Computed values

Crystal	Symmetry	Theory	Result
AgI	P3_221, no. 154	r²SCAN+D4	cell volume V (6 atoms) 184.4 Å³; volume per atom 30.74 Å³
Ta3Ru5B2	P4/mbm, no. 127	DFT (PBEsol)	cell volume V (Z = 2) 261.0 Å³
Th8CdCu3	P422, no. 89	r2SCAN meta-GGA	cell volume V (12 atoms) 317.8 Å³
antifluorite Na2Se	Fm-3m	r2SCAN meta-GGA	cell volume V (12 atoms) 310.0 Å³; volume per atom 25.83 Å³
Cd4CF4	I4/mmm, no. 139	r2SCAN meta-GGA	cell volume V 245.2 Å³; number of formula units Z 2
Nb2Al2CN3	Cmmm	PET-MAD-S 1.6 (machine-learned potential)	cell volume V 158.9 Å³; number of formula units Z 2
Cr4N	Cmmm, no. 65	SCAN+rVV10	cell volume V 101.9 Å³; number of atoms in the cell 10
ordered In0.25Al0.75P	Amm2, no. 38	DFT (PBEsol)	cell volume V 344.8 Å³; number of atoms in the cell 16
CdSc2S4	Fd-3m, no. 227	HSE06+D3	cell volume V 1203 Å³; number of formula units Z 8
AlNi	R-3m	AM05	cell volume V (hexagonal axes) 72.92 Å³; number of atoms in the cell 6
CdCu3SnSiO8	R3m, no. 160	MACE-MPA-0 (machine-learned potential)	cell volume V (hexagonal axes, Z = 3) 493.4 Å³
Ba2MgN6Ge6O6	R-3, no. 148	SevenNet-l3i5 (machine-learned potential)	cell volume V (hexagonal axes) 1015 Å³; number of formula units Z 3
ZnInAsTe	R3m	rev-vdW-DF2	cell volume V (hexagonal axes) 348.4 Å³; number of formula units Z 3
CuAg2InTiSe4	P-42m	HSE06 hybrid DFT	cell volume V (Z = 1) 246.4 Å³
WRh2	P2_1/m, no. 11	r2SCAN meta-GGA	cell volume V 85.56 Å³; number of formula units Z 2
GeHfO4	Cmmm, no. 65	r2SCAN meta-GGA	cell volume V (12 atoms) 131.1 Å³